{"compound": "Tb3AuO6", "space_group": "P-1", "method": "r2SCANh", "unit cell volume (10 atoms) [Å³]": 136.2}
{"compound": "Y4HfN5", "space_group": "No. 87", "method": "PET-OMAD-S (machine-learned potential)", "unit cell volume [Å³]": 270.6, "number of atoms in the cell": 20, "volume per atom [Å³]": 13.53}
{"compound": "delta′-Ti2N", "space_group": "No. 141", "method": "MACE-MPA-0 (machine-learned potential)", "unit cell volume (12 atoms) [Å³]": 154.4, "volume per atom [Å³]": 12.87}
{"compound": "Mo3Co2Al6", "space_group": "No. 2", "method": "GGA-PBE", "unit cell volume (11 atoms) [Å³]": 157.8}
{"compound": "InGa4As3NSb", "space_group": "No. 8", "method": "GGA-PBEsol", "unit cell volume [Å³]": 438.9, "number of atoms in the cell": 20}
{"compound": "HgGeS2", "space_group": "No. 187", "method": "rev-vdW-DF2", "remark": "doubtful: the cell's symmetry or starting geometry may have kept it from a lower structure", "unit cell volume [Å³]": 219.6, "number of formula units Z": 2}
{"compound": "Ag3SiS4", "space_group": "No. 121", "method": "r²SCAN", "unit cell volume (16 atoms) [Å³]": 347.4}
{"compound": "CaLaFe4Pb4", "space_group": "No. 123", "method": "GGA-PBEsol", "unit cell volume (Z = 1) [Å³]": 220.2, "volume per atom [Å³]": 22.02}